DFT results

compound & space group & theory & work function [eV] \\
\hline
Hf₃P (1 2 1) & P4₂/n, tetragonal & DFT-r2SCAN & 3.7 \\